DFT results

C9H6DyN3O7 in P-1 was studied in r²SCAN+rVV10, where its elastic stiffness constant C44 equals 24.2 GPa, its elastic stiffness constant C55 equals 9.3 GPa, its elastic stiffness constant C66 equals 22.4 GPa, its elastic stiffness constant C14 equals -8.3 GPa, its elastic stiffness constant C15 equals 1.2 GPa and its elastic stiffness constant C16 equals -16.1 GPa.

Within optB88-vdW, Ca2Rh3As in R-3m, no. 166 (remark: doubtful: it includes the strain energy of another functional's geometry) is found to have a formation energy from the elements of -0.72 eV/atom.